First-principles data

Formula & Symmetry & System & Method & Remark & Result & measured \\
\hline
a-Si$_{0.61}$Ta$_{0.32}$Al$_{0.07}$O$_x$N$_y$ (N/(N+O) = 0.32) & - & - & HSE06 hybrid DFT & a learned potential made the glass & theoretical E$_g$ including tail states 3.354 eV & - \\
MgS$_2$ & #205 & at 600 K & r2SCAN meta-GGA & - & median mean free path Λ of thermal energy carriers 15 nm; median velocity of the phonons responsible for heat conduction 3.3 km s⁻¹; median relaxation time of heat-carrying phonons 4.4 ps & - \\
Zr2Pd2AlBi & I-42d & - & r2SCAN shifted to the HSE06 gap & - & refractive index perpendicular to the c axis at 589 nm 5.26; refractive index at 589 nm for light polarized along c 5.64 & - \\
ScAgTe$_2$ & #115 & - & r2SCAN+rVV10 & - & electron DOS effective mass 2.8 mₑ; N$_C$ (300 K) 1.2e+20 cm^-3; ΔE to next CB 0.00 eV; hole eff. mass 1.1 mₑ; m*$_{DOS}$,h 3.9 mₑ; VB effective density of states at 300 K 1.9e+20 cm^-3 & - \\
CuZrP & #139 & - & r2SCAN meta-GGA & - & enthalpy of formation -0.94 eV per atom & - \\
Bi4(P2Se6)3 & P-1 & Cl on Se's site, site 2i at 0.17 0.78 0.3 & r2SCAN+rVV10 with HSE06 band edges & - & ε(+/−) − E$_v$ 1.45 eV; E$_c$ − ε(+/−) 0.60 eV & - \\
Au$_2$KO$_4$ & #88 & - & r2SCAN meta-GGA & - & rms displacement of K along c at 298 K 0.122 angstrom; root-mean-square displacement of potassium perpendicular to the c axis at 298 K 0.129 angstrom; rms displacement of Au along c at 298 K 0.067 angstrom; root-mean-square displacement of gold perpendicular to the c axis at 298 K 0.093 angstrom; rms displacement of O along c at 298 K 0.088 angstrom; root-mean-square displacement of oxygen perpendicular to the c axis at 298 K 0.118 angstrom & - \\
GaZnCuRu & #47 & - & r2SCAN meta-GGA & - & ρλ along the worst axis 14.7 ×10⁻¹⁶ Ω m² & - \\
CaGaO$_4$B & #37 & mobile holes (h⁺) & HSE06 + spin-orbit coupling & The holes are so heavy that they may hop rather than move in bands, which the calculation assumes & maximum PF/τ at 300 K 7.7 ×10¹⁰ W/(m K² s); maximum PF/τ at 600 K 11 ×10¹⁰ W/(m K² s); maximum PF/τ at 900 K 11 ×10¹⁰ W/(m K² s) & - \\
Ga$_2$MnO$_4$ & #164 & - & r2SCAN+rVV10 & not the ground state & theoretical electronic band gap 0.00 eV & - \\
ZnBi$_2$B$_2$O$_7$ & #32 & - & HSEsol & - & theoretical electronic band gap 3.62 eV & ZnBi2B2O7 (phase not stated): band gap 3.03 eV \\
TcLiO$_2$F$_4$ & #113 & - & r2SCAN+rVV10 & - & formation energy relative to the convex hull 0.0 meV/atom; cohesive energy E$_c$ 4.46 eV per atom; calculated density 3.80 g/cm^3 & - \\